First-principles data

formula  symmetry  functional  result
orthorhombic Bi2SiO5  Cmc21  DFT (r2SCAN)  distance between the nearest silicon and oxygen atoms 1.61 Å; distance between the nearest bismuth and oxygen atoms 2.16 Å
Li4CrOsO6  C2  r2SCAN+U  distance between the nearest osmium and oxygen atoms 1.97 Å; distance between the nearest chromium and oxygen atoms 1.99 Å; distance between the nearest lithium and oxygen atoms 2.05 Å
La3Cu4P4F2  I4/mmm  DFT (r2SCAN)  distance between the nearest copper and phosphorus atoms 2.34 Å; distance between the nearest lanthanum and fluorine atoms 2.56 Å; distance between the nearest lanthanum and phosphorus atoms 3.03 Å
BaSr2Zn2  C2/m  DFT (r2SCAN)  nearest-neighbour Zn–Zn distance 2.55 Å; distance between the nearest strontium and zinc atoms 3.24 Å; distance between the nearest barium and zinc atoms 3.81 Å